First-principles data

## ordered TiGe$_{1.5}$Si$_{0.5}$ [Pmma]
r²SCAN results
S$_{vib}$(50 K): 4.2 J/(mol K)
S$_{vib}$(100 K): 20.4 J/(mol K)
S$_{vib}$(200 K): 55.2 J/(mol K)
S$_{vib}$(298 K): 81.0 J/(mol K)
S$_{vib}$(600 K): 130.8 J/(mol K)
S$_{vib}$(1000 K): 168.3 J/(mol K)

## Ni$_{5}$Pt$_{3}$ [I-4m2]
PBEsol+DMFT results
coefficient of the T-linear term in the electronic heat capacity: 64.968 mJ/(mol K²)

## Mg$_{4}$PdZn$_{3}$ [P4/mmm]
r²SCAN results
E above hull: 56 meV atom⁻¹
cohesive energy (E$_{coh}$): 2.17 eV atom⁻¹
density of states at the Fermi energy: 0.28 per eV per atom
γ$_{bare}$: 5.20 mJ/(mol K²)
density ρ: 4.91 g/cc

## Cu$_{2}$PdTi$_{2}$Zn$_{2}$ [R-3m]
PBEsol+DMFT results
coefficient of the T-linear term in the electronic heat capacity: 22.505 mJ/(mol K²)